Calculated properties

r2SCAN predicts that MgFePd4Ga2 (P4/mmm) has a plasma frequency of 4.67 eV, a rms Fermi velocity of 5.17 ×10⁵ m/s, a resistivity times mean free path of 12.8 ×10⁻¹⁶ Ω m², a lowest plasma frequency of 4.17 eV, a highest plasma frequency of 4.90 eV and a resistivity times mean free path along best axis of 11.8 ×10⁻¹⁶ Ω m².

r2SCAN gives Ti4IrZn (C2/m) a plasma frequency of 2.74 eV, a rms Fermi velocity of 2.49 ×10⁵ m/s, a resistivity times mean free path of 17.5 ×10⁻¹⁶ Ω m², a lowest plasma frequency of 1.94 eV, a highest plasma frequency of 3.48 eV and a resistivity times mean free path along best axis of 11.1 ×10⁻¹⁶ Ω m².